DFT results

Compound	Symmetry	Theory	Remark	Result
monoclinic AgAu₄	C2/m, No. 12	SevenNet-l3i5 (machine-learned potential)	doubtful	cell volume V 181.2 Å³; number of atoms in the cell 10; volume per atom 18.12 Å³
R-niobium(V) oxide	C2/m, No. 12	r2SCAN	-	cell volume V (14 atoms) 196.4 Å³; volume per atom 14.03 Å³
trigonal N₆Sc₅Ti	P3̄m1, No. 164	PBEsol	-	cell volume V (Z = 1) 129.1 Å³
cubic Ca₃Pb	Pm3̄m, No. 221	r2SCAN+rVV10	-	cell volume V 126.0 Å³; number of formula units Z 1
rhombohedral In₂SSe	R3m, No. 160	r2SCAN+rVV10	-	cell volume V (hexagonal axes, 12 atoms) 334.4 Å³
monoclinic F₄Lu₂O₂Sr	Pm, No. 6	r2SCAN+rVV10	-	cell volume V 108.6 Å³; number of formula units Z 1
tetragonal HfRuW	P4mm, No. 99	r2SCAN	-	cell volume V 198.6 Å³; number of formula units Z 4
orthorhombic silicon dioxide (SiO₂)	Pnma, No. 62	SevenNet-0 (machine-learned potential)	-	cell volume V 105.8 Å³; number of formula units Z 4
tetragonal CaCoN	P4₂/mmc, No. 131	r2SCAN	-	cell volume V (Z = 2) 89.28 Å³
monoclinic HfMoS₈Sn₂	C2/m, No. 12	PBEsol	-	cell volume V 536.1 Å³; number of atoms in the cell 24
monoclinic CrLiMn₄O₈	Cm, No. 8	r2SCAN+U	-	cell volume V (28 atoms) 296.2 Å³
rhombohedral AlCu	R3̄m, No. 166	EAM (force field)	-	cell volume V (hexagonal axes, Z = 3) 77.90 Å³
trigonal AlCr₈Ta₃	P3m1, No. 156	r2SCAN	-	cell volume V 160.7 Å³; number of atoms in the cell 12; volume per atom 13.39 Å³
Zr2CSe MAX phase	P63/mmc	PBEsol	-	cell volume V (Z = 2) 127.4 Å³
tetragonal CoNbRuSi₂	I4̄m2, No. 119	PBEsol	-	cell volume V 136.5 Å³; number of atoms in the cell 10; volume per atom 13.65 Å³
Ga2C4As2N2H16S7	C2/c	r2SCAN+rVV10	-	cell volume V (132 atoms) 1715 Å³